Within r2SCAN, Y$_{3}$Rh$_{8}$Bi (R3m) is found to have a convex hull distance ΔE$_{hull}$ of 29 meV/atom, a cohesive energy of the solid of 5.44 eV atom⁻¹, a DOS at the Fermi level of 0.49 per eV per atom, a Sommerfeld constant without mass enhancement of 13.8 mJ/(mol K²), a ρ of 10.22 g/cm^3 and a formation energy per atom including spin-orbit coupling of -0.571 eV atom⁻¹.
Within r2SCAN, Ti$_{5}$In$_{2}$Bi (I4/mmm) is found to have a convex hull distance ΔE$_{hull}$ of 36 meV/atom, a cohesive energy of the solid of 4.02 eV atom⁻¹, a DOS at the Fermi level of 0.64 per eV per atom, a Sommerfeld constant without mass enhancement of 12.08 mJ/(mol K²), a ρ of 7.42 g/cm^3 and a formation energy per atom including spin-orbit coupling of -0.193 eV atom⁻¹.
Nb3In (Pm-3n) was studied in r2SCAN, where its convex hull distance ΔE$_{hull}$ equals 33 meV/atom, its cohesive energy of the solid equals 5.48 eV atom⁻¹, its DOS at the Fermi level equals 1.62 per eV per atom, its Sommerfeld constant without mass enhancement equals 15.24 mJ/(mol K²) and its ρ equals 8.75 g/cm^3.
Within r2SCAN, SrFeAl$_{9}$ (P6$_{3}$/mmc) is found to have a convex hull distance ΔE$_{hull}$ of 10 meV/atom, a cohesive energy of the solid of 3.72 eV atom⁻¹, a DOS at the Fermi level of 0.27 per eV per atom, a Sommerfeld constant without mass enhancement of 7.2 mJ/(mol K²) and a ρ of 3.26 g/cm^3.